First-principles data

silica in C2221, Cu_i center
functional: r2SCAN with HSE06 band edges
(+2/+1) defect level above the top of the valence band: 1.07 eV
(+2/+1) defect level below the bottom of the conduction band: 6.42 eV
(+1/0) defect level above the top of the valence band: 5.38 eV
(+1/0) defect level below the bottom of the conduction band: 2.11 eV
(0/−1) defect level above the top of the valence band: 6.03 eV
(0/−1) defect level below the bottom of the conduction band: 1.46 eV

monoclinic hafnia in P21/c, H_i-La_Hf complex
functional: HSE06
(+1/0) defect level above the top of the valence band: 0.51 eV
(+1/0) defect level below the bottom of the conduction band: 5.18 eV
(0/−2) defect level above the top of the valence band: 4.18 eV
(0/−2) defect level below the bottom of the conduction band: 1.51 eV